Pb$_3$SnTe$_4$ (R$\bar{3}$m)
functional: r2SCAN+rVV10
lowest optical phonon frequency: 25 cm⁻¹
maximum zone-center phonon frequency with LO-TO splitting: 131 cm⁻¹

RbNaZrSe$_3$ (C2/c)
functional: r2SCAN+rVV10
lowest optical phonon frequency: 31 cm⁻¹
maximum zone-center phonon frequency with LO-TO splitting: 317 cm⁻¹
in-phase vibration frequency of Na and its periodic replicas: 167 cm⁻¹

AcBiBr$_6$ (P$\bar{6}$)
functional: r2SCAN+rVV10
lowest optical phonon frequency: -48 cm⁻¹
frequency of the highest phonon mode: 162 cm⁻¹

tetragonal barium peroxide (I4/mmm)
functional: r2SCAN+rVV10
lowest optical phonon frequency: 179 cm⁻¹
maximum zone-center phonon frequency with LO-TO splitting: 911 cm⁻¹
total width of the hyperbolic bands: 26 cm⁻¹

lithium chlorite (LiClO$_2$) (P4$_2$/ncm)
functional: r2SCAN+rVV10
lowest optical phonon frequency: 67 cm⁻¹
maximum zone-center phonon frequency with LO-TO splitting: 862 cm⁻¹
total width of the hyperbolic bands: 175 cm⁻¹
wavenumber of the lowest infrared-active vibration: 165 cm⁻¹

KNbB$_2$O$_6$ (Cc)
functional: r2SCAN+rVV10
lowest optical phonon frequency: 46 cm⁻¹
maximum zone-center phonon frequency with LO-TO splitting: 1521 cm⁻¹
total width of the hyperbolic bands: 780 cm⁻¹
wavenumber of the lowest infrared-active vibration: 46 cm⁻¹

ZrTi2S6 (P-31m)
functional: r2SCAN+rVV10
lowest optical phonon frequency: 74 cm⁻¹
maximum zone-center phonon frequency with LO-TO splitting: 381 cm⁻¹

Mo2TcAl2Si4 (C222)
functional: r²SCAN
lowest optical phonon frequency: 164 cm⁻¹
frequency of the highest optical mode at q = 0 neglecting LO–TO splitting: 449 cm⁻¹
root mean square phonon frequency ω$_{rms}$: 297 cm⁻¹

Pb$_3$Bi$_2$Se$_6$ (R$\bar{3}$m)
functional: r2SCAN+rVV10
lowest optical phonon frequency: 22 cm⁻¹
maximum zone-center phonon frequency with LO-TO splitting: 171 cm⁻¹

alpha-bismuth telluride
functional: r2SCAN+rVV10
lowest optical phonon frequency: 38 cm⁻¹
maximum zone-center phonon frequency with LO-TO splitting: 146 cm⁻¹

NaBe$_4$P$_3$ (P$\bar{3}$m1)
functional: r2SCAN+rVV10
lowest optical phonon frequency: 103 cm⁻¹
maximum zone-center phonon frequency with LO-TO splitting: 743 cm⁻¹
in-phase vibration frequency of Na and its periodic replicas: 175 cm⁻¹

zirconium dibromide (ZrBr$_2$) (P6$_3$/mmc)
functional: r2SCAN+rVV10
lowest optical phonon frequency: 20 cm⁻¹
maximum zone-center phonon frequency with LO-TO splitting: 276 cm⁻¹

KSnO$_2$F (P4/mmm)
functional: r²SCAN
lowest optical phonon frequency: 102 cm⁻¹
Reststrahlen band width (Re ε < 0) within 30–330 cm⁻¹: 87 cm⁻¹

La$_3$Os$_4$Ge$_{16}$ (I4/mmm)
functional: r²SCAN
lowest optical phonon frequency: 30 cm⁻¹
frequency of the highest optical mode at q = 0 neglecting LO–TO splitting: 278 cm⁻¹
in-phase vibration frequency of La and its periodic replicas: 66 cm⁻¹

MgTaC2O5 (C2/m)
functional: r2SCAN+rVV10
lowest optical phonon frequency: 58 cm⁻¹
maximum zone-center phonon frequency with LO-TO splitting: 1863 cm⁻¹
total width of the hyperbolic bands: 687 cm⁻¹
wavenumber of the lowest infrared-active vibration: 85 cm⁻¹

TlGe$_2$SbSe$_6$ (P1)
functional: r2SCAN+rVV10
lowest optical phonon frequency: 23 cm⁻¹
maximum zone-center phonon frequency with LO-TO splitting: 309 cm⁻¹
in-phase vibration frequency of Tl and its periodic replicas: 34 cm⁻¹